Simulation summary

r2SCAN predicts that PaBeGe (space group P63/mmc) has a unit cell volume of 107.1 Å³ and a number of atoms in the cell of 6. r2SCAN predicts that strontium plumbate (SrPbO3) (space group No. 221) has a conventional cell volume (5 atoms) of 75.65 Å³. PBEsol predicts that Pb3PO4F3 (space group No. 1) has a unit cell volume of 203.9 Å³ and a number of atoms in the cell of 11. r2SCAN gives PdAl4Si (space group No. 123) a cell volume V of 104.3 Å³ and a number of formula units Z of 1.